Task: estimate the r²SCAN result for the (112) surface of Co3Sn5Ge (space group C2/m).
Answer: work function 4.22 eV

Task: estimate the r²SCAN result for the (001) face of SmAgAs₂ (space group P4/nmm) (terminated by a half-occupied layer of As over Sm).
Answer: work function 5.07 eV

Task: estimate the r²SCAN+rVV10 result for the (100) face of La₃Pt₃Bi₄ (space group I4̄3d) (terminated by a half-occupied layer of La₂Pt₂ over 2 Bi).
Answer: work function 3.85 eV

Task: estimate the r²SCAN result for the (210) face of Ca₂MnAl₃ (space group P4₃32).
Answer: work function 3.37 eV

Q: What does r²SCAN give for the (211) face of RhGa₅ (space group I4/mcm)?
A: The work function is 4.33 eV.

Task: estimate the r²SCAN result for the (110) surface of CaCu3Ru4O12 (space group Im-3) (ending in half a plane of O over O).
Answer: work function 4.89 eV

Q: What does r²SCAN give for the (100) face of Pd₄AuB (space group C2/c)?
A: The work function is 4.83 eV.

Q: What does r²SCAN give for the (101̄0) face of V₂SiC (space group P6₃/mmc)?
A: The work function is 4.10 eV.

Task: estimate the GGA-PBEsol result for a film, in (010) orientation, of CaMg₂Cu₂ (thickness ≈ 9 Å, indices referred to the ordered cell, In substituted for the outermost Mg).
Answer: work function 3.74 eV

Q: What does LDA give for the (10-12) surface of Nb5Ga4 (space group P63/mcm)?
A: The work function is 4.28 eV.

Q: What does r²SCAN give for the (101̄1) face of Mo₆Ni₇ (space group R3̄m)?
A: The work function is 4.57 eV.

Q: What does r²SCAN give for the (10-10) surface of Sc2Ni3Ru (space group P63/mmc)?
A: The work function is 3.54 eV.

Q: What does r²SCAN give for the (100) face of YPtAl₂ (space group Cmcm) (terminated by YPtAl₂ over YPtAl₂)?
A: The work function is 4.18 eV.

Q: What does r²SCAN give for the (110) surface of LaCrAsO (space group P4/nmm) (ending in Cr (out of CrO) over LaAs)?
A: The work function is 3.43 eV.

Q: What does GGA-PBEsol give for a film, in (001) orientation, of LaAlGe₂ (film thickness ~7 Å, plane indexed on the ordered lattice)?
A: The work function is 3.59 eV.

Task: estimate the HSE result for the (110) face of tantalum monoxide (space group Pm3̄m) (15.8-Å-thick slab).
Answer: work function 3.18 eV